First-principles data

Calculations on Cu3Sr2O5 (Cmmm) with SevenNet-0 (machine-learned potential) yield a unit cell volume (20 atoms) of 271.2 Å³.

With SevenNet-0 (machine-learned potential), we obtain for AgYSe2 (R-3m) a unit cell volume (hexagonal axes, 12 atoms) of 293.0 Å³.

Calculations on Nb3SeI7 (P3m1) with r2SCAN+rVV10 yield a unit cell volume (Z = 1) of 342.9 Å³.

Calculations on AlAgS2 (Pna21) with PET-MAD-S 1.6 (machine-learned potential) yield a unit cell volume (16 atoms) of 341.9 Å³.

With PET-OMAD-S (machine-learned potential), we obtain for FeB-type HfSi (Pnma) a unit cell volume of 133.8 Å³ and a number of formula units Z of 4.

Calculations on W2MoN5 (Cmcm) with DFT (r2SCAN) yield a unit cell volume (Z = 4) of 383.7 Å³.

Calculations on C18H10O2 (P21/c) with HSE06+D3(BJ) yield a unit cell volume (60 atoms) of 598.9 Å³ and a volume per atom of 9.982 Å³.

Calculations on Ta2MoMn (P4/mmm) with DFT (PBEsol) yield a unit cell volume (4 atoms) of 60.69 Å³.

With DFT (r2SCAN), we obtain for ScNiAl (Cmcm) a unit cell volume (Z = 8) of 368.9 Å³ and a volume per atom of 15.37 Å³.

Calculations on NbLaBa2O6 (C2/m) with RPBE yield a unit cell volume of 339.4 Å³ and a number of atoms in the cell of 20.

With DFT (PBEsol), we obtain for post-perovskite IrCaO3 a unit cell volume of 222.6 Å³, a number of atoms in the cell of 20 and a volume per atom of 11.13 Å³.

Calculations on CuBaO4 (P-1) with LDA+U yield a unit cell volume of 161.5 Å³ and a number of atoms in the cell of 12.

With DFT (r2SCAN), we obtain for NaLaTi2O6 (P4/mmm) a unit cell volume of 117.0 Å³, a number of atoms in the cell of 10 and a volume per atom of 11.70 Å³.

With DFT (r2SCAN), we obtain for PaTh2N3 (C2/m) a unit cell volume of 395.8 Å³ and a number of formula units Z of 4.

With DFT (r2SCAN), we obtain for GaBr2I (P63/mmc) a unit cell volume (Z = 2) of 327.2 Å³ and a volume per atom of 40.90 Å³.

Calculations on Al2FeSi (P63/mmc) with rMS-RPBEl yield a unit cell volume of 107.0 Å³, a number of formula units Z of 2 and a volume per atom of 13.37 Å³.

With DFT (r2SCAN), we obtain for Ga2PtSrSi (Fmm2) a unit cell volume of 395.7 Å³, a number of formula units Z of 4 and a volume per atom of 19.79 Å³.

With PET-OMat-S (machine-learned potential), we obtain for Al5Cu2NiCoRu (Amm2) a unit cell volume (Z = 2) of 254.4 Å³ and a volume per atom of 12.72 Å³.

Calculations on CoAgCuBr4 (I-4) with CHGNet 0.3.0 (machine-learned potential) yield a unit cell volume of 402.9 Å³, a number of formula units Z of 2 and a volume per atom of 28.78 Å³.

With DFT (r2SCAN), we obtain for NbLi3O4 (C2/m) a unit cell volume (16 atoms) of 147.8 Å³.

Calculations on VMoPt14 (Imm2) with SevenNet-0 (machine-learned potential) yield a unit cell volume (32 atoms) of 497.6 Å³ and a volume per atom of 15.55 Å³.

With r2SCAN0, we obtain for wurtzite BeO (P63mc) a unit cell volume of 26.92 Å³ and a number of atoms in the cell of 4.

Calculations on Co2Ru2TiHfSc2 (P4mm) with DFT (r2SCAN) yield a unit cell volume of 124.5 Å³, a number of atoms in the cell of 8 and a volume per atom of 15.56 Å³.

With hybrid DFT (HSE06), we obtain for rock-salt MgSe (Fm-3m) a unit cell volume (Z = 4) of 162.4 Å³ and a volume per atom of 20.30 Å³.

Calculations on Rh2KAs2 (I4/mmm) with DFT (r2SCAN) yield a unit cell volume of 214.5 Å³, a number of atoms in the cell of 10 and a volume per atom of 21.45 Å³.

With DFT (r2SCAN), we obtain for ZnCu2CdBa (F222) a unit cell volume (20 atoms) of 434.2 Å³.

With r2SCAN+rVV10, we obtain for Pb2Pt (P-3m1) a unit cell volume of 78.20 Å³ and a number of atoms in the cell of 3.

Calculations on La2Si2O7 (P21/m) with r2SCAN+D3(BJ) yield a unit cell volume (22 atoms) of 322.5 Å³.

Calculations on AlInCu2Te4 (I-4) with DFT (PBEsol) yield a unit cell volume of 450.6 Å³, a number of formula units Z of 2 and a volume per atom of 28.16 Å³.

Calculations on CsCl-type CsBr with PBEsol+D3 yield a unit cell volume (Z = 1) of 74.89 Å³.

With DFT (r2SCAN), we obtain for Be2Rb2Si6O15 (Cmc21) a unit cell volume of 1351 Å³ and a number of formula units Z of 4.

Calculations on Pb2OS (P-4m2) with DFT-LDA yield a unit cell volume (4 atoms) of 83.95 Å³.